Calculations on Ti2Ag [Cmcm] with r²SCAN yield a states at the Fermi level per eV per atom of its element (Ti 3d) of 0.98 and a states at the Fermi level per eV per atom of its element (Ag 4d) of 0.057.
Calculations on BaAuZn11 [No. 12] with r²SCAN yield a states at the Fermi level per eV per atom of its element (Ba 5d) of 0.96, a states at the Fermi level per eV per atom of its element (Au 5d) of 0.079 and a states at the Fermi level per eV per atom of its element (Zn 3d) of 0.007.
With r²SCAN, we obtain for Y3Sc2S7 [No. 12] a states at the Fermi level per eV per atom of its element (Y 4d) of 0.19, a states at the Fermi level per eV per atom of its element (Sc 3d) of 0.32 and a states at the Fermi level per eV per atom of its element (S 3p) of 0.019.
With r2SCAN+rVV10, we obtain for AgMn2Te4 [Fd-3m] a states at the Fermi level per eV per atom of its element (Ag 4d) of 0.11, a states at the Fermi level per eV per atom of its element (Mn 3d) of 0.24, a states at the Fermi level per eV per atom of its element (Te 5s) of 0.014 and a states at the Fermi level per eV per atom of its element (Te 5p) of 0.55.
With r²SCAN, we obtain for Zr3C2N [No. 15] a states at the Fermi level per eV per atom of its element (Zr 4d) of 0.26, a states at the Fermi level per eV per atom of its element (C 2p) of 0.13 and a states at the Fermi level per eV per atom of its element (N 2p) of 0.10.
With r²SCAN, we obtain for Ce2YN3 [Immm] a states at the Fermi level per eV per atom of its element (Ce 5d) of 0.29, a states at the Fermi level per eV per atom of its element (Ce 4f) of 1.74, a states at the Fermi level per eV per atom of its element (Y 4d) of 0.24 and a states at the Fermi level per eV per atom of its element (N 2p) of 0.037.
With r²SCAN, we obtain for Nb3V [No. 225] a states at the Fermi level per eV per atom of its element (Nb 4d) of 0.73 and a states at the Fermi level per eV per atom of its element (V 3d) of 0.87.
With r²SCAN, we obtain for Y2Ni2Cu3 [No. 12] a states at the Fermi level per eV per atom of its element (Y 4d) of 0.69, a states at the Fermi level per eV per atom of its element (Ni 3d) of 0.46 and a states at the Fermi level per eV per atom of its element (Cu 3d) of 0.098.
With r²SCAN, we obtain for Ti4MoC4N [R-3m] a states at the Fermi level per eV per atom of its element (Ti 3d) of 0.46, a states at the Fermi level per eV per atom of its element (Mo 4d) of 0.65, a states at the Fermi level per eV per atom of its element (C 2p) of 0.17 and a states at the Fermi level per eV per atom of its element (N 2p) of 0.093.
With r²SCAN, we obtain for Mg2Ag2Zn5Al [P4/mbm] a states at the Fermi level per eV per atom of its element (Ag 4d) of 0.027, a states at the Fermi level per eV per atom of its element (Zn 3d) of 0.006 and a states at the Fermi level per eV per atom of its element (Al 3p) of 0.31.
With r²SCAN, we obtain for FeCo3Zn2 [No. 65] a states at the Fermi level per eV per atom of its element (Fe 3d) of 0.18, a states at the Fermi level per eV per atom of its element (Co 3d) of 0.96 and a states at the Fermi level per eV per atom of its element (Zn 3d) of 0.029.
With r²SCAN, we obtain for Ca11Re4O24 [No. 80] a states at the Fermi level per eV per atom of its element (Ca 3d) of 0.026, a states at the Fermi level per eV per atom of its element (Re 5d) of 0.65 and a states at the Fermi level per eV per atom of its element (O 2p) of 0.075.
Calculations on Na3RhO4 [No. 13] with r²SCAN yield a states at the Fermi level per eV per atom of its element (Rh 4d) of 0.77 and a states at the Fermi level per eV per atom of its element (O 2p) of 0.21.
With r²SCAN, we obtain for NbPt5Zn4 [P4/mmm] a states at the Fermi level per eV per atom of its element (Nb 4d) of 0.92, a states at the Fermi level per eV per atom of its element (Pt 5d) of 0.20 and a states at the Fermi level per eV per atom of its element (Zn 3d) of 0.009.
With r²SCAN, we obtain for Fe6CoPd [R-3m] a states at the Fermi level per eV per atom of its element (Fe 3d) of 0.26, a states at the Fermi level per eV per atom of its element (Co 3d) of 0.34 and a states at the Fermi level per eV per atom of its element (Pd 4d) of 0.14.
Calculations on Y3Mg3Pt2Au [No. 189] with r²SCAN yield a states at the Fermi level per eV per atom of its element (Y 4d) of 1.34, a states at the Fermi level per eV per atom of its element (Pt 5d) of 0.17 and a states at the Fermi level per eV per atom of its element (Au 5d) of 0.070.
With r²SCAN, we obtain for MoNiPd4 [P2/m] a states at the Fermi level per eV per atom of its element (Mo 4d) of 1.32, a states at the Fermi level per eV per atom of its element (Ni 3d) of 1.02 and a states at the Fermi level per eV per atom of its element (Pd 4d) of 0.51.
Calculations on Sc6RuCu [No. 139] with r²SCAN yield a states at the Fermi level per eV per atom of its element (Sc 3d) of 0.77, a states at the Fermi level per eV per atom of its element (Ru 4d) of 0.27 and a states at the Fermi level per eV per atom of its element (Cu 3d) of 0.13.
Calculations on Ba4ScIr3O12 [No. 166] with r²SCAN yield a states at the Fermi level per eV per atom of its element (Ba 5d) of 0.067, a states at the Fermi level per eV per atom of its element (Sc 3d) of 0.046, a states at the Fermi level per eV per atom of its element (Ir 5d) of 1.28 and a states at the Fermi level per eV per atom of its element (O 2p) of 0.28.
With r²SCAN, we obtain for MnFe2Zn [P4/mmm] a states at the Fermi level per eV per atom of its element (Mn 3d) of 0.36, a states at the Fermi level per eV per atom of its element (Fe 3d) of 0.82 and a states at the Fermi level per eV per atom of its element (Zn 3d) of 0.012.
Calculations on LaCuZn2Al [No. 44] with r²SCAN yield a states at the Fermi level per eV per atom of its element (La 5d) of 1.34, a states at the Fermi level per eV per atom of its element (La 4f) of 0.091, a states at the Fermi level per eV per atom of its element (Cu 3d) of 0.13, a states at the Fermi level per eV per atom of its element (Zn 3d) of 0.015 and a states at the Fermi level per eV per atom of its element (Al 3p) of 0.67.
Calculations on Sr2PdP3 [No. 14] with r²SCAN yield a states at the Fermi level per eV per atom of its element (Sr 4d) of 0.25, a states at the Fermi level per eV per atom of its element (Pd 4d) of 0.36 and a states at the Fermi level per eV per atom of its element (P 3p) of 0.47.
With r²SCAN, we obtain for La2Ni3AlSi4 [No. 115] a states at the Fermi level per eV per atom of its element (La 5d) of 0.49, a states at the Fermi level per eV per atom of its element (La 4f) of 0.081, a states at the Fermi level per eV per atom of its element (Ni 3d) of 0.39, a states at the Fermi level per eV per atom of its element (Al 3p) of 0.11 and a states at the Fermi level per eV per atom of its element (Si 3p) of 0.26.
Calculations on K2MgPd3F12 [No. 12] with r²SCAN yield a states at the Fermi level per eV per atom of its element (Pd 4d) of 0.20 and a states at the Fermi level per eV per atom of its element (F 2p) of 0.036.
With r2SCAN+rVV10, we obtain for AgBiGeTe3 [No. 44] a states at the Fermi level per eV per atom of its element (Te 5p) of 0.025.
Calculations on La6Bi2AsTe3 [No. 12] with r2SCAN+rVV10 yield a states at the Fermi level per eV per atom of its element (La 5d) of 0.63, a states at the Fermi level per eV per atom of its element (La 4f) of 0.11, a states at the Fermi level per eV per atom of its element (Bi 6s) of 0.002, a states at the Fermi level per eV per atom of its element (Bi 6p) of 0.086, a states at the Fermi level per eV per atom of its element (As 4s) of 0.001 and a states at the Fermi level per eV per atom of its element (As 4p) of 0.042.
With r²SCAN, we obtain for Co4AlSe8 [F-43m] a states at the Fermi level per eV per atom of its element (Co 3d) of 1.08, a states at the Fermi level per eV per atom of its element (Al 3p) of 0.040 and a states at the Fermi level per eV per atom of its element (Se 4p) of 0.76.
With r2SCAN+U, we obtain for Ba4TiNb3O12 [No. 229] a states at the Fermi level per eV per atom of its element (Ba 5d) of 0.042, a states at the Fermi level per eV per atom of its element (Ti 3d) of 0.82, a states at the Fermi level per eV per atom of its element (Nb 4d) of 1.11 and a states at the Fermi level per eV per atom of its element (O 2p) of 0.051.
With r²SCAN, we obtain for Ca5In2Sn [I4/mcm] a states at the Fermi level per eV per atom of its element (Ca 3d) of 0.47, a states at the Fermi level per eV per atom of its element (In 5s) of 0.010, a states at the Fermi level per eV per atom of its element (In 5p) of 0.94, a states at the Fermi level per eV per atom of its element (Sn 5s) of 0.016 and a states at the Fermi level per eV per atom of its element (Sn 5p) of 0.40.
Calculations on ScPt2Si2 [No. 129] with r²SCAN yield a states at the Fermi level per eV per atom of its element (Sc 3d) of 1.00, a states at the Fermi level per eV per atom of its element (Pt 5d) of 0.29 and a states at the Fermi level per eV per atom of its element (Si 3p) of 0.33.
Calculations on La8Ir3Te4S [No. 166] with r2SCAN+rVV10 yield a states at the Fermi level per eV per atom of its element (La 5d) of 1.00, a states at the Fermi level per eV per atom of its element (La 4f) of 0.095, a states at the Fermi level per eV per atom of its element (Ir 5d) of 0.14, a states at the Fermi level per eV per atom of its element (Te 5s) of 0.012, a states at the Fermi level per eV per atom of its element (Te 5p) of 0.14 and a states at the Fermi level per eV per atom of its element (S 3p) of 0.11.
With r²SCAN, we obtain for La3Rh4P4 [No. 71] a states at the Fermi level per eV per atom of its element (La 5d) of 0.46, a states at the Fermi level per eV per atom of its element (La 4f) of 0.061, a states at the Fermi level per eV per atom of its element (Rh 4d) of 0.37 and a states at the Fermi level per eV per atom of its element (P 3p) of 0.19.